First-principles data

Calculations on Ti3Ge(110) on a Bi(01-12) substrate with r²SCAN+rVV10 yield a separation work of 1.95 J m-2, a closest atomic contact across the interface of 2.82 Å and a junction contact potential of -0.420 eV.
With r²SCAN shifted to the HSE06 gap, we obtain for monoclinic Na3La2YS6 (C2/m) a RI (λ = 589 nm, ⊥ ab plane) of 2.22, an a-axis refractive index at 589 nm of 2.36 and a refractive index n along [010] at λ = 589 nm of 2.36.
Calculations on Ta4Cr3Mn (P4/mmm) with r²SCAN yield a G of 97.2 GPa, an E-modulus of 254 GPa, a Poisson ratio (ν) of 0.31, a crystallographic density D_x of 13.2 g/cm^3, a K of 218 GPa and a universal elastic anisotropy (A_U) of 0.32.
With r²SCAN, we obtain for monoclinic Na4Ti5O12 (C2/m) a number of electrons in occupied 3d states per Ti atom of 2.0, an occupied Ti 3d band center relative to the valence band maximum of -2.81 eV, a number of electrons in occupied 2p states per O atom of 4.9 and an occupied O 2p band center relative to the valence band maximum of -1.96 eV.
Calculations on orthorhombic Hf2RuPt (Cmcm) with r²SCAN yield a ρ × λ (worst axis) of 83.9 ×10⁻¹⁶ Ω m².
With r²SCAN+U, we obtain for triclinic V(PO4)F (P-1) an effective hole mass along a direction 26° from the a axis of 4.2 m₀ and an effective mass of holes at an angle of 8° to [10−1] of 7.8 m₀.
With r²SCAN+rVV10, we obtain for monoclinic Fr2Al2Sb3 (C2/m) an average Bader volume of Fr of 44.0 Å³, an average Bader volume of Al of 12.4 Å³ and an average Bader volume of Sb of 49.2 Å³.
Calculations on free holes in rhombohedral Nb2Ru3Si2 (R3m) with r²SCAN with spin–orbit coupling (remark: The undoped crystal's own electrons and holes change the coefficient by 10 μV/K or more up to 10¹⁸ per cm³ at 300 K, up to 10²⁰ at 600 K and up to 10²⁰ at 900 K, and the second set's often at heavier doping and lower temperature too. Those values, of which some even have their sign reversed, hang on the gap, and on giving electrons and holes the same relaxation time. HSE06 gives these bands a gap of 0.65 eV) yield a Seebeck coefficient at 900 K and a carrier concentration of 1e+18 cm⁻³ of -82 uV/K, a Seebeck coefficient at 900 K and a carrier concentration of 1e+19 cm⁻³ of -57 uV/K, a Seebeck coefficient at 900 K and a carrier concentration of 1e+20 cm⁻³ of 175 uV/K and a Seebeck coefficient at 900 K and a carrier concentration of 1e+21 cm⁻³ of 197 uV/K.
With r²SCAN with HSE06's shift, we obtain for amorphous Si75H16O9 at 2.196 g/cm³ (remark: a learned potential made the glass; this method failed a lab check: refractive index) a n at 633 nm of 3.602.
With r²SCAN, we obtain for orthorhombic Lu2Ir3Si5 (Ibam) a Lu-5d N(E_F) per eV per Lu atom of 0.37, a Lu-4f N(E_F) per eV per Lu atom of 0.002, an Ir-5d N(E_F) per eV per Ir atom of 0.27 and a Si-3p N(E_F) per eV per Si atom of 0.21.
Calculations on tetragonal TiV5Mn4 (P4/mmm) with r²SCAN yield a G of 71.8 GPa, an E-modulus of 169 GPa, a Poisson ratio (ν) of 0.17, a crystallographic density D_x of 6.32 g/cm^3, a K of 84.7 GPa and a universal elastic anisotropy (A_U) of 0.08.
With PBEsol, we obtain for tetragonal Zr2Cu2GeSiSb2 (P-4m2) (keeping the Zr2Cu2GeSiAs2 lattice) an average DOS within approximately ±0.2 eV of the Fermi level of 0.214 states/eV per atom.
Calculations on a C substitutional on O in orthorhombic ZrP2O7 (Pnnm) (2c position, (x, y, z) = (0, 0.5, 0), growth chemical potentials minimizing the defect's E_form) with r²SCAN with HSE06 band edges (remark: further charges may be stable; The perfect crystal gains by a distortion that a defect or a carrier set off in another calculation, so it is probably unstable at 0 K, and these numbers are for the undistorted form) yield a defect formation energy ΔH_D,q (q = 0, E_F = E_V) of 3.39 eV, a defect formation energy ΔH_D,q (q = -1, E_F = E_V) of 7.15 eV and a defect formation energy ΔH_D,q (q = -2, E_F = E_V) of 12.15 eV.
Calculations on hexagonal ScInSe2 (P6_3/mmc) ((0001) plane strained biaxially by -2%) with HSE06 yield a calculated bandgap energy of 0.5 eV.
With HSE06, we obtain for YMoB4 (Pbam) a calculated lowest direct bandgap of 0.64 eV and a calculated band-gap energy (incl. SOC) of 0.52 eV. When it is measured, the band gap is 0.28 eV (resistivity vs temperature).
Calculations on rhombohedral Ca3Bi2Te6 (R-3m) with r²SCAN+rVV10 yield an E_form of -1.2 eV per atom.
With HSE06, we obtain for the (001) monoclinic FeHP2O7 surface (P2_1/c) (outermost layer H, subsurface Fe, from the bulk band edges) a surface electron affinity of 6.6 eV.
Calculations on orthorhombic BiAlO3 (Pcca) (absolute temperature 300 K) with r²SCAN yield a median phonon group velocity (heat-carrying modes, κ_max direction) of 2.0 km s⁻¹ and a median lifetime of heat-carrying phonons along the direction of highest thermal conductivity of 8.6 ps.
Calculations on Mn7Fe(PO4)12 (P1) with r²SCAN+U yield an average Bader volume of Mn of 6.5 Å³, an average Bader volume of Fe of 6.9 Å³, an average Bader volume of P of 2.8 Å³ and an average Bader volume of O of 14.4 Å³.
Calculations on PtInF6 (C2/m) with r²SCAN+rVV10 (remark: without LO-TO splitting) yield a maximum zone-center phonon frequency (no LO-TO splitting) of 534 cm-1.
With PBEsol, we obtain for tetragonal CdSiP2 (I-42d) (+2.4% [110] uniaxial strain) (remark: doubtful) a static dielectric constant of 14.
With r²SCAN, we obtain for tetragonal Ba2Zn3In4Ga (P-4m2) a Bader partial charge averaged over Ba sites of 1.23 e, a Bader partial charge averaged over Zn sites of -0.32 e, a Bader partial charge averaged over In sites of -0.29 e and a Bader partial charge averaged over Ga sites of -0.35 e.
Calculations on Ba3SrNb2O9 (P-3m1) (-4.5% biaxial strain in the (10-10) plane) with PBEsol yield a lowest Γ-point phonon frequency excluding acoustic modes (imaginary reported as negative) of -130.1 cm-1.
With r²SCAN, we obtain for rhombohedral BaTcF6 (R-3) a distance to the convex hull of 0.0 meV per atom, a cohesive energy of the solid of 4.92 eV per atom and a crystallographic density D_x of 5.05 g/cm^3.
With r²SCAN+U+rVV10, we obtain for monoclinic Fe2IrCl8 (Cm) a Bader partial charge averaged over Fe sites of 1.44 e, a Bader partial charge averaged over Ir sites of 1.05 e and a Bader partial charge averaged over Cl sites of -0.49 e.
Calculations on CdI2-type SiS2 (P-3m1) (at 600 K) with r²SCAN+rVV10 yield a lattice thermal conductivity (k_L) of 11 W/(m K), a κ_lat without phonon-isotope scattering of 11 W/(m K), a lattice thermal conductivity at a grain size of 100 nm of 8.8 W/(m K), a thermal diffusivity due to phonons of 5.2 mm²/s, a C_V per unit volume of 2.15 MJ/(m³ K) and an anharmonic phonon line width in % of frequency (heat-capacity-weighted average) of 2.4.
With PBEsol, we obtain for SrC2 (C2/m) an E_form of 0.0 eV per atom. Measurements on SrC2 (I4/mmm) find a formation enthalpy of -75 kJ/mol (298 K).
With HSE06, we obtain for tetragonal Y2CuIn (P4/mmm) (remark: doubtful: it includes the strain energy of another functional's geometry) an E_form of -0.5 eV per atom.
With r²SCAN+rVV10, we obtain for Na(110) bonded to NaTaO3(120) (orthorhombic perovskite type) (remark: this method failed a lab check: a work of adhesion's change between two substrates) an ideal work of separation (W_sep) of 0.640 J m-2, a work of adhesion (limited to the metal's work of cohesion) of 0.526 J m-2 and a Young's contact angle of 0 deg.
With r²SCAN+rVV10, we obtain for cubic Ga4Sb3As (P-43m) a volume of 27 A^3/atom.
With r²SCAN, we obtain for the 99Ru Mössbauer spectrum of Sc4Ru2In5 (P2/m) a δ(Ru) relative to metallic Ru of -0.08 mm/s, a Mössbauer quadrupole coupling of ruthenium of -0.61 mm/s, an electric field gradient (EFG) V_zz at ruthenium nuclei of -7.86 ×10²¹ V/m² and a η_Q(Ru) of 0.59.
With r²SCAN, we obtain for monoclinic In2SiO5 (P2_1/c) a G of 66 GPa and an E-modulus of 176 GPa.